SrGa2Se2S2 (space group #66), negative charge carriers (e⁻); HSE06 with spin–orbit coupling; highest power factor over relaxation time (with a coefficient of at least 100 microvolt per K, 300 K): 3.2 ×10¹⁰ W/(m K² s)
YAlTeO6 (space group #163), p-type transport; r2SCAN with spin–orbit coupling; highest power factor over relaxation time (600 K): 27 ×10¹⁰ W/(m K² s); highest power factor over relaxation time (900 K): 29 ×10¹⁰ W/(m K² s)